First-principles data

According to self-consistent phonons (a learned potential corrected by r2SCAN, on DFT's structure as the potential relaxed it when warm), tetragonal SrZnSbF in P4/nmm, tetragonal has a dynamical stabilization temperature (SCPH, r2SCAN-corrected potential) of 0.0 K, a lowest static phonon frequency among unit-cell-doubling modes at room temperature from SCPH using an r²SCAN-corrected interatomic potential of 29 1/cm, a lowest static optical phonon frequency at Γ (SCPH, r²SCAN-corrected potential, 300 K) of 51 1/cm, a lowest static mode wavenumber in the superlattice at room temperature from SCPH using an r2SCAN-corrected machine-learned force field of 29 1/cm, a SCPH vibrational entropy S_vib at room temperature (r2SCAN-corrected potential) of 151.2 J/(mol K) and a vibrational free energy F_vib at room temperature (SCPH, r²SCAN-corrected ML potential) of -36.9 meV/atom. At the self-consistent phonons (a learned potential corrected by r2SCAN, on DFT's structure as the potential relaxed it when warm) level, orthorhombic Rb2ZnSn in Cmcm, orthorhombic shows a dynamical stabilization temperature (SCPH, r2SCAN-corrected potential) of 0.0 K, a lowest static phonon frequency among unit-cell-doubling modes at room temperature from SCPH using an r²SCAN-corrected interatomic potential of 22 1/cm, a lowest static optical phonon frequency at Γ (SCPH, r²SCAN-corrected potential, 300 K) of 35 1/cm, a lowest static mode wavenumber in the superlattice at room temperature from SCPH using an r2SCAN-corrected machine-learned force field of 14 1/cm, a SCPH vibrational entropy S_vib at room temperature (r2SCAN-corrected potential) of 213.6 J/(mol K) and a vibrational free energy F_vib at room temperature (SCPH, r²SCAN-corrected ML potential) of -87.4 meV/atom. At the self-consistent phonons (a learned potential corrected by r2SCAN, on DFT's structure as the potential relaxed it when warm) level, rhombohedral Ba2NH in R-3m, rhombohedral shows a dynamical stabilization temperature (SCPH, r2SCAN-corrected potential) of 0.0 K, a lowest static phonon frequency among unit-cell-doubling modes at room temperature from SCPH using an r²SCAN-corrected interatomic potential of 22 1/cm, a lowest static optical phonon frequency at Γ (SCPH, r²SCAN-corrected potential, 300 K) of 57 1/cm, a lowest static mode wavenumber in the superlattice at room temperature from SCPH using an r2SCAN-corrected machine-learned force field of 22 1/cm, a SCPH vibrational entropy S_vib at room temperature (r2SCAN-corrected potential) of 127.6 J/(mol K) and a vibrational free energy F_vib at room temperature (SCPH, r²SCAN-corrected ML potential) of -9.9 meV/atom.